First-principles data

Formula; Space group; Theory; Result
Rb₂PbU₃S₈; R3m; r2SCAN+rVV10; "U-site μ_spin magnitude (incl. SOC) 1.76 Bohr magnetons; spin contribution to the total magnetic moment with SOC 5.65 μB per formula unit"
PdVTe₂; Pmna; r2SCAN+rVV10; V-site μ_spin magnitude (incl. SOC) 2.00 Bohr magnetons
HfCo₄Pd; F4̄3m; DFT-r2SCAN; "Hf-site μ_spin magnitude (incl. SOC) 0.35 Bohr magnetons; Co-site μ_spin magnitude (incl. SOC) 1.83 Bohr magnetons; spin contribution to the total magnetic moment with SOC 6.35 μB per formula unit"
CsBaNpO₄; I4mm; DFT-r2SCAN; "Np-site μ_spin magnitude (incl. SOC) 1.62 Bohr magnetons; spin contribution to the total magnetic moment with SOC 1.91 μB per formula unit"
K₃Ni₂SbO₆; C2/m; r2SCAN+U; Ni-site μ_spin magnitude (incl. SOC) 1.70 Bohr magnetons
BaCuCrTe3; Cmcm; r2SCAN+rVV10; "Cr-site μ_spin magnitude (incl. SOC) 3.39 Bohr magnetons; spin contribution to the total magnetic moment with SOC 3.10 μB per formula unit"
Co5NiIr6; Immm; DFT-r2SCAN; Ni-site μ_spin magnitude (incl. SOC) 0.56 Bohr magnetons
HfZrMnCo; F4̄3m; DFT-r2SCAN; "Mn-site μ_spin magnitude (incl. SOC) 0.60 Bohr magnetons; Co-site μ_spin magnitude (incl. SOC) 1.26 Bohr magnetons"
Cs₃WCl₇; P4/mbm; r2SCAN+U+rVV10; W-site μ_spin magnitude (incl. SOC) 1.23 Bohr magnetons
KSrNpBr₆; P3̄1c; r2SCAN+U; "Np-site μ_spin magnitude (incl. SOC) 3.65 Bohr magnetons; spin contribution to the total magnetic moment with SOC 3.88 μB per formula unit"
VIrAl₂; P4/mmm; DFT-r2SCAN; V-site μ_spin magnitude (incl. SOC) 1.92 Bohr magnetons
AmMgH4; Cmc21; DFT-r2SCAN; "Am-site μ_spin magnitude (incl. SOC) 5.70 Bohr magnetons; spin contribution to the total magnetic moment with SOC 6.85 μB per formula unit"